* Zn2SnSe4 [I-4], Al on Zn's site, site 2c at 0 0.5 0.25: r2SCAN+rVV10 with HSE06 band edges (1+/0) defect level above the top of the valence band 1.75 eV, (1+/0) defect level below the bottom of the conduction band 0.02 eV
* La4SiBi2 [I-42d]: r2SCAN+rVV10 V$_{zz}$(Bi) -16.2 ×10²¹ V/m², η$_Q$(Bi) 0.79, Bi quadrupolar coupling magnitude 165 MHz, highest pure quadrupole resonance frequency of bismuth 26.1 MHz
* Sr$_2$HgAsP [Cmc2$_1$, #36]: r2SCAN+rVV10 V$_{zz}$(As) -16.9 ×10²¹ V/m², η$_Q$(As) 0.93, As quadrupolar coupling magnitude 127 MHz, highest pure quadrupole resonance frequency of arsenic 72.0 MHz, V$_{zz}$(P) -7.39 ×10²¹ V/m², η$_Q$(P) 0.61
* AlSb [P4$_2$/mnm, #136]: PBEsol lowest ω$_{opt}$(Γ) (< 0 if imaginary) 11.62 cm-1
* TiCuSiP [P4/nmm]: GAM single-crystal elastic constant C44 159.6 GPa, Poisson's ratio (Hill) 0.190, polycrystalline longitudinal sound velocity 7.576 km s⁻¹, polycrystalline transverse sound velocity 4.689 km s⁻¹, θ$_D$ from the mean sound velocity 667.8 K
* (112)-oriented Ni$_{12}$Cu$_2$Al$_{13}$Ge$_2$ surface [P4/m, #83], no spin: r2SCAN surface formation energy 1.67 J/m2
* Y$_2$NiRu [Amm2, #38]: r2SCAN L* (CIELAB colour) 80, a* coordinate in CIELAB color space -1, CIE 1976 b* coordinate 1, chroma (C*$_{ab}$) 2
* CsCoRuCl$_6$ [C2, #5]: r2SCAN+U+rVV10 AFM–PM transition temperature T$_N$ 3.1 K, MFA critical temperature T$_c$ 14 K, Weiss temperature -5.1 K, bandwidth of the spin-wave dispersion 5.3 meV, speed of the fastest magnons 1.1 km s⁻¹
* Y$_3$CoZn$_2$ [P4/mmm, #123]: AM05 DOS spin polarization near E$_F$ -11.46 %, maximum atom-resolved spin moment 0.584 μB
* Pd$_3$Bi$_2$S$_2$ [C2/m, #12], electrons as charge carriers: r2SCAN + spin-orbit coupling (remark: The undoped crystal's own electrons and holes change the coefficient by 10 μV/K or more up to 10²¹ per cm³ at 300 K, up to 10²¹ at 600 K and up to 10²¹ at 900 K, and the second set's often at heavier doping and lower temperature too. Those values hang on the overlap, and on giving electrons and holes the same relaxation time. r2SCAN can close a real gap. HSE06 gives these bands no gap) absolute Seebeck coefficient S(T = 900 K) at doping level N = 1e+18 cm⁻³ -15 μV/K, absolute Seebeck coefficient S(T = 900 K) at doping level N = 1e+19 cm⁻³ -15 μV/K, absolute Seebeck coefficient S(T = 900 K) at doping level N = 1e+20 cm⁻³ -15 μV/K, absolute Seebeck coefficient S(T = 900 K) at doping level N = 1e+21 cm⁻³ -9 μV/K
* GeAsSe [C2/m, #12], Cl replacing Se, in the growth that favours it most: r2SCAN+rVV10 with HSE06 band edges (remark: further charges may be stable) energy of formation for net charge +1 with the electron chemical potential at the VBM 0.58 eV, energy of formation for net charge 0 with the electron chemical potential at the VBM 1.25 eV, energy of formation for net charge -1 with the electron chemical potential at the VBM 1.81 eV
* ScVIr5SnB2 [Pmc21]: HSE06 theoretical bandgap energy 0.00 eV
* BaAg2Ge3 [P6/mmm]: r2SCAN+D3(BJ)-ATM (remark: doubtful) average DOS within approximately ±0.2 eV of the Fermi level 0.422 states/eV per atom
* CdInPS [R3m]: r2SCAN+rVV10 shifted to the HSE06 gap theoretical absorption onset relative to the band gap 0.06 eV, direct-transition absorption onset at α = 10 × 10⁴ cm⁻¹ 2.85 eV, direct absorption coefficient at 589 nm 4.1 per μm, maximum theoretical PV efficiency for a 0.5-micrometer-thick absorber (direct absorption only) 27.7 %
* Zn$_2$Cd$_2$SeS$_2$Te [Cm, #8]: PBEsol heat of formation -0.57 eV/atom
* Mn3PtN [P-4m2], neutral Mn vacancy (site 2 of 2), 40-atom cell: PBEsol average DOS within approximately ±0.4 eV of the Fermi level 0.743 states/eV per atom, DOS spin polarization near E$_F$ -1.45 %, net spin magnetization integrated over the cell 3.403 μB, maximum atom-resolved spin moment 2.649 μB